{"compound": "CaNiAl₄", "space_group": "Pmma, no. 51", "system": "(001) slab", "method": "r2SCAN", "remark": "on (001), N next to Ca, H to Al", "r2SCAN dissociative adsorption energy of NH₃ (adjacent fragments) [eV]": -1.49}